Compound  Symmetry  Functional  Result
Cd2SeTe  P-4m2  LDA  unit cell volume 121.8 Å³; number of formula units Z 1
Y3AgAu  Cmcm  r2SCAN  unit cell volume 507.8 Å³; number of atoms in the cell 20; volume per atom 25.39 Å³
CsBiSTe  No. 160  r2SCAN+D4  unit-cell volume (hexagonal axes) 423.8 Å³; number of formula units Z 3
Tl2Ga2Se3Te  R3m  PET-OMat-S+D3(BJ) (machine-learned potential)  unit cell volume (hexagonal axes) 692.3 Å³; number of atoms in the cell 24
ScGaN2  No. 166  SevenNet-0 (machine-learned potential)  unit cell volume (hexagonal axes) 127.8 Å³; number of formula units Z 3
TlPb2BiSe4  No. 123  r2SCAN+rVV10  unit cell volume (8 atoms) 227.0 Å³
ScTaCl8  No. 3  optB88-vdW  unit-cell volume 259.9 Å³; number of atoms in the cell 10; volume per atom 25.99 Å³
La4CuGa  No. 123  PBEsol  volume of the conventional unit cell 161.7 Å³; number of atoms in the cell 6